## LiVOsGe (F-43m)
r2SCAN results
electrons per atom (filled shells, Ge 4p): 3.3
band centre from the valence band top (filled shells, Ge 4p): -3.92 eV

## ScNiPtIn (F-43m)
r2SCAN results
calculated band gap with spin-orbit coupling: 0.00 eV

## K2CeSc2S6 (C2/m)
r²SCAN+rVV10 results
mean Bader basin volume (K): 21.6 Å³
mean Bader basin volume (Ce): 18.1 Å³
mean Bader basin volume (Sc): 10.2 Å³
mean Bader basin volume (S): 32.6 Å³

## MgGa2TeSe3 (P1), temperature: 300 K
r²SCAN+rVV10 results
cubic forces at classical thermal displacements percent of harmonic: 19
four phonon percent of heat carrying phonons scattering: 7
tunnelling percent of conductivity: 1

## wurtzite BN
PBEsol results
lowest optical phonon at the zone centre (negative if imaginary): 468.0 cm⁻¹
mean lattice thermal conductivity at 300 K: 713.9 W/(m K)
lattice thermal conductivity across the c axis at 300 K: 732.6 W/(m K)
lattice thermal conductivity along the c axis at 300 K: 676.5 W/(m K)
mean lattice thermal conductivity at 300 K with a single isotope of each element: 1329 W/(m K)
measured: BN (hexagonal (α-BN), P63/mmc): thermal conductivity = 2.9 W/(m K) (along c); BN (hexagonal): thermal conductivity = 3.9 W/(cm K), or 390 W/(m K) (polycrystal, in the basal plane, 298 K, compression-annealed pyrolytic, 2.18 g/cm3, 2 deg mosaic spread, steady-state heat flow); BN (zincblende, F-43m): thermal conductivity = 7.6 W/(cm K) (298 K)

## orthorhombic SiP2 (Pbam)
r²SCAN with spin–orbit coupling results
undoped conductivity over relaxation time (900 K): 0.0026 ×10¹⁸ per Ω m s

## Rb2KMn2F7 (I4/mmm)
HSE06 results
calculated band gap: 5.0 eV

## CsAgBr2 (Cmcm)
r²SCAN+rVV10 results
mean phonon frequency (Cs): 53 cm-1
mean phonon frequency (Ag): 69 cm-1
mean phonon frequency (Br): 90 cm-1

## TaVO4(010) slab (C2/m), outermost layer TaVO4, subsurface TaVO4, from the bulk band edges
r²SCAN+U results
surface ionization energy: 5.2 eV

## Cu2CdGeS2Se2 (Fmm2)
HSE12+SOC results
calculated band gap: 1.5 eV

## chalcopyrite ZnSiAs2 (I-42d), -3.6% biaxial strain in the (110) plane
PBEsol results
volume: 20 Å³/atom

## Fm-3m Cu(111) on P3121 B2O3(01-11)
r²SCAN+rVV10 results
remark: this method failed a lab check: work of separation
work of separation: 0.352 J/m²

## MnCN2 (P-6m2), lattice parameters set to FeCN2 values
optPBE-vdW results
magnetic moment: 0.0 μB/atom

## SrCuSeF (P4/nmm), +2% uniaxial strain along [110]
HISS results
lowest optical phonon at the zone centre (negative if imaginary): 61.05 cm⁻¹

## Rh5ZnAl4 (P4/mmm)
r2SCAN results
formation energy: -1.1 eV/atom

## Ca4Ag3In (Pmm2)
r2SCAN results
volume: 28 Å³/atom